DFT results

When Au3Ru on top of a-Al2O3 is calculated with r2SCAN with HSE06 band edges (remark: a learned potential made the glass; doubtful), the ΦBp is 3.44 eV.